With r²SCAN+rVV10, we obtain for Pnnm NiSb2(101) on Fm-3m Ag(100) an ideal work of separation of 1.53 J/m2, a minimum atom–atom distance between film and substrate of 2.75 Å and a Φ(NiSb2) − Φ(Ag) of 0.320 eV.